Calculated properties

Crystal & Symmetry & Method & Shear modulus [GPa] & Young's modulus [GPa] \\
\hline
InW$_2$O$_6$ (indium tungsten oxide) & Fm-3m, No. 225 & r²SCAN+rVV10 & 109 & 285 \\